Al1 Mo5 Nb6 (space group Immm) / HSE06 / DOS near E_F (about ±0.4 eV): 0.511 states/eV per atom
Cs1 F6 Na1 Np1 (space group P-31c) / r²SCAN / formation enthalpy: -3.57 eV atom⁻¹
MgBe2S3 (space group Cc), Li on Mg's site / r2SCAN with HSE06 band edges / transition level ε(0/-) measured from the VBM: 0.97 eV / transition level ε(0/-) measured down from the CBM: 3.14 eV
Bi1 In3 Te2 (space group I4/mmm) / vdW-DF3-opt1 / formation enthalpy: -0.20 eV atom⁻¹